DFT results

formula; symmetry; functional; result
RhAgRb2F6; Fm-3m, No. 225; r²SCAN; "lowest optical phonon at the zone centre (negative if imaginary) 23.34 cm⁻¹; mean electronic relative permittivity 3.147; long-wavelength refractive index (mean over directions) 1.774; birefringence (extraordinary less ordinary index) 0.000"
delta′-Al3Li; Pm-3m, No. 221; Meep, on r2SCAN; "contrast of the mask's dense lines 94.3 %; mask's difference in best focus between two pitches 19.8 nm"
Ga2InYS6; C2/c, No. 15; r2SCAN shifted to the HSE06 gap; "theoretical onset above band gap 0.20 eV; onset of direct absorption at 10 per μm 3.41 eV; direct absorption at 589 nm 0.00 per μm; efficiency of an ideal solar cell 0.5 μm thick by direct absorption 11.3 %"
RbGaSe2O8; C2/m, No. 12; r²SCAN; energy of formation -1.23 eV/atom